Calculated properties

Ca3LaMg8 (No. 160) was studied in r²SCAN, where its DOS at the Fermi level equals 0.66 per eV per atom.

Within r²SCAN, CaMgGa2Al2 (P-3m1) is found to have a DOS at the Fermi level of 0.38 per eV per atom.

Within r²SCAN+rVV10, Ba7Ga4As9 (No. 59) is found to have a DOS at the Fermi level of 0.033 per eV per atom.

Within r²SCAN, YCuAuSi2 (No. 119) is found to have a DOS at the Fermi level of 0.20 per eV per atom.

Ru2Rh5Pt5 (No. 12) was studied in r²SCAN, where its DOS at the Fermi level equals 1.19 per eV per atom.

Within r²SCAN, Mo5Rh6Pd (No. 71) is found to have a DOS at the Fermi level of 0.60 per eV per atom.

Within r²SCAN, Rh2Zn5Ga (No. 55) is found to have a DOS at the Fermi level of 0.37 per eV per atom.

MgCuAg14 (No. 38) was studied in r²SCAN, where its DOS at the Fermi level equals 0.29 per eV per atom.